Computed values

formula & space group & case & method & remark & result & experimental value \\
\hline
RhPdP & Pnma & - & r²SCAN & - & average interband ε₂ between 800 and 2500 nm 30 & - \\
Y4Ru3Pt & P4/mmm & - & r²SCAN & - & color coordinate L* 73; CIELAB red-green coordinate a* 3; color parameter b* 8; chroma C* 8 & - \\
C8H22N8NiO10 & P-1 & - & r2SCAN+rVV10 & - & calculated Eg 3.6 eV & - \\
huntite-type yttrium aluminium borate & - & - & r²SCAN & - & linear thermal expansion coefficient αa at 300 K 1.5 ppm/°C; axial thermal expansivity (1/b)(db/dT) at 300 K 1.5 ppm/°C; c-axis CTE at 300 K 9.8 ppm/°C & linear thermal expansion coefficient = 12.5 10⁻⁶/K (single crystal, along c) \\
Ba2Pd4SnSb3 & P-4m2 & neutral Sb vacancy (5-fold site), 30-atom simulation cell & r²SCAN & - & density of electronic states g(E) within roughly 0.4 eV on either side of the Fermi level 0.450 states/eV per atom & - \\
niobium oxide tribromide & P-42_1m & - & r²SCAN & - & NLO coefficient d_powder 0.17 pm/V; max. d_SHG (all polarizations parallel) 0.23 pm/V; Miller's rule coefficient Δ 0.004 pm/V & - \\
C16H10CuN12 & P-1 & - & r2SCAN+rVV10 & - & mean Bader charge on copper atoms 1.22 e; mean Bader charge on carbon atoms 0.71 e; mean Bader charge on nitrogen atoms -1.19 e; mean Bader charge on hydrogen atoms 0.18 e & - \\
ScCo4B & P6/mmm & - & r²SCAN & - & first-neighbor distance r(Co–B) 2.03 angstrom; shortest Co–Co bond length 2.39 angstrom; first-neighbor distance r(Sc–B) 2.81 angstrom; first-neighbor distance r(Sc–Co) 2.81 angstrom & - \\
Rb2HfO2(OH)2 & C2/m & - & r2SCAN with spin–orbit coupling & - & VB spin splitting 0.00 meV; valence-band spin-splitting coefficient α 0.00 eV Å; magnitude of the conduction-band spin splitting 0.00 meV; spin-splitting parameter α of the conduction band 0.00 eV Å & - \\
Sn0.12Ge0.29Si0.09Te0.5 glass & - & - & r2SCAN+rVV10 & a learned potential made the glass; this method failed its lab check; its conductivities tend to be low & kAF (T = 100 K) 0.144 W/mK; kAF (T = 150 K) 0.150 W/mK; kAF (T = 200 K) 0.152 W/mK; kAF (T = 250 K) 0.154 W/mK; kAF (T = 400 K) 0.155 W/mK; kAF (T = 500 K) 0.155 W/mK & - \\
Tl(0001) (P6_3/mmc)/BN(0001) (P6_3/mmc) junction & - & - & r2SCAN+rVV10 & - & closest atomic contact across the interface 3.61 angstrom; interface dipole (ID) 0.461 eV & - \\
hexagonal perovskite barium nickel trioxide & - & interstitial H atom, at the chemical potential limit most favorable to the defect & r2SCAN with HSE06 band edges & - & energy of formation for net charge 0 with the electron chemical potential at the VBM 1.12 eV; energy of formation for net charge -1 with the electron chemical potential at the VBM 3.54 eV & - \\
La4Ag3Au & P4/mmm & - & r²SCAN & - & per-atom electron population of the occupied La(5d) states 2.2; La 5d-band center vs. EF (occupied states) -1.89 eV; per-atom electron population of the occupied La(4f) states 0.2; La 4f-band center vs. EF (occupied states) -1.66 eV; per-atom electron population of the occupied Ag(4d) states 9.7; Ag 4d-band center vs. EF (occupied states) -5.04 eV & - \\
La3NiInS7 & P6_3 & - & r2SCAN and HSE06 & - & static dielectric constant κ 16 & - \\
Zr4Zn2N & Fd-3m & interstitial He & r²SCAN & - & binding energy of a single interstitial He atom -2.53 eV; partial atomic volume of a single added He atom 1.4 Å^3; change in total magnetization of the cell upon insertion of one He atom 0.00 μB & - \\
TiSe2(0001) (P-3m1)/Bi2Ru2O7(111) (Fd-3m) junction & - & - & r2SCAN+rVV10 & - & ideal work of separation (W_sep) 0.853 J/m²; closest atomic contact across the interface 2.72 angstrom; contact potential 1.88 eV & - \\